PET-OMat-S (machine-learned potential) gives orthorhombic CaLa₂CuAl₃Ge₂ (space group Amm2) a K_0 of 64 GPa. r²SCAN predicts that cubic Ba-Ca-Au compound Ba₃CaAu (space group Pm-3m) has a K_0 of 17 GPa. r²SCAN gives monoclinic Hf₈C₄N₃ (space group C2/m) a K_0 of 239 GPa. r²SCAN gives orthorhombic calcium magnesium silicide CaMgSi₂ (space group Pnma) a K_0 of 58 GPa. r²SCAN+rVV10 gives orthorhombic Ba-Pd-Bi compound Ba₂PdBi₃ (space group Pmm2) a K_0 of 39 GPa. r²SCAN+U predicts that orthorhombic copper tantalum oxide Cu₂Ta₄O₁₁ (space group C222₁) has a K_0 of 187 GPa. r²SCAN+rVV10 predicts that cubic lanthanum aluminum oxide La₃AlO (space group Pm-3m) has a K_0 of 73 GPa. GGA-PBEsol predicts that rhombohedral Ni-Zn-Ga compound Ni₃Zn₃Ga (space group R-3m) has a K_0 of 147 GPa. r²SCAN+rVV10 predicts that monoclinic GdBi₁₇Sb₆Se₃₆ (space group Pm) has a K_0 of 31 GPa. r²SCAN+U predicts that tetragonal yttrium chromium oxide Y₂CrO₆ (space group I-42m) has a K_0 of 133 GPa. When MnCl2 (R-3m) is measured, the bulk modulus is 17.8 GPa. r²SCAN+U+rVV10 gives scacchite (MnCl₂) a K_0 of 25 GPa. r²SCAN gives rhombohedral barium zirconium oxide BaZrO₃ (space group R-3) a K_0 of 107 GPa.